Simulation summary

HfSe2 on WTe2 by r²SCAN+rVV10 with HSE06 band edges (remark: unreliable, as it has next to no gap) => CBO (HfSe₂ − WTe₂) -1.07 eV